Calculated properties

- CsNaZn₂P₂ (P4mm, tetragonal): r2SCAN+D3(BJ) energy of formation -0.50 eV/atom
- Dy₄B₆O₁₅ (C2/c, monoclinic): r²SCAN energy of formation -3.21 eV/atom